Calculated properties

Compound & Space group & Case & Theory & Remark & Result \\
\hline
LaAs2P3 & P21/m & - & HSE06+SOC & - & relaxation-time-normalized electrical conductivity of the undoped crystal along its most conductive axis at 300 K 0.39 ×10¹⁸ per Ω m s; relaxation-time-normalized electrical conductivity of the undoped crystal along its most conductive axis at 600 K 2.7 ×10¹⁸ per Ω m s; relaxation-time-normalized electrical conductivity of the undoped crystal along its most conductive axis at 900 K 6.5 ×10¹⁸ per Ω m s; undoped σ/τ along the second-best conducting axis at 300 K 0.39 ×10¹⁸ per Ω m s; undoped σ/τ along the second-best conducting axis at 600 K 2.6 ×10¹⁸ per Ω m s; undoped σ/τ along the second-best conducting axis at 900 K 6.4 ×10¹⁸ per Ω m s \\
zircon-type YAsO4 & I41/amd & As on Y's site & r2SCAN with HSE06 band edges & further charges may be stable & N_unpaired (q = +2) 0.00; N_unpaired (q = +1) 1; N_unpaired (q = 0) 0.00 \\
ZrAs2 & P4/nmm & - & r2SCAN & - & second-order elastic constant C11 199 GPa; second-order elastic constant C12 94.4 GPa; second-order elastic constant C13 61.1 GPa; second-order elastic constant C33 229 GPa; second-order elastic constant C44 29.3 GPa; second-order elastic constant C66 99.1 GPa \\
Bi2Mg4FrSb & P4/mmm & - & r2SCAN shifted to the HSE06 gap+SOC & - & calculated absorption onset energy minus bandgap 0.41 eV; direct absorption edge (α = 10 μm⁻¹) 2.18 eV; α_direct at λ = 589 nm 7.7 per μm; ideal solar cell efficiency η (thickness L = 0.5 μm, direct absorption) 21.4 % \\